Simulation summary

We ran HSE06 hybrid DFT on a random substitutional alloy of MgSiP1.5As0.5 (#122) and found that its calculated bandgap is 1.89 eV.
We ran HSE06 hybrid DFT on AgSnF5 (#15) and found that its ε∞ is 2.19, its n is 1.48, its refractive index anisotropy (Δn) is 0.033, its below-bandgap Fresnel reflectance is 0.038 and its αe is 7.85 Å³ per formula unit.
We ran HSE06 hybrid DFT on KBaSb (#194) and found that its CBM effective mass is 0.26 m₀.
We ran r2SCAN+rVV10 with HSE06 band edges on Fm-3m Ag(100) on Ibam SiS2(010) (remark: this method failed a lab check: a barrier's change between two metals on one substrate) and found that its electron Schottky barrier is 0.647 eV and its hole Schottky barrier is 3.23 eV.
When Cs2Np2ZrSe6 (#12) is calculated with r2SCAN+rVV10, the formation energy from the elements is -1.74 eV atom⁻¹.
When Fe8Sn (#139) is calculated with r2SCAN meta-GGA, the width of the energy range where the principal components of Re ε differ in sign is 0.00 eV and the average imaginary part of the interband relative permittivity (800–2500 nm) is 37.
We ran HSE06 + SOC on CrB-type NbB (#63) and found that its undoped electrical conductivity over relaxation time along the c axis at room temperature is 560 ×10¹⁸ per Ω m s, its undoped electrical conductivity over relaxation time along the c axis at 600 K is 550 ×10¹⁸ per Ω m s and its undoped electrical conductivity over relaxation time along the c axis at 900 K is 540 ×10¹⁸ per Ω m s.
We ran r2SCAN meta-GGA on VB (#62) and found that its abs(CQ) for B is 0.187 MHz and its highest nuclear quadrupole resonance frequency of boron is 0.098 MHz.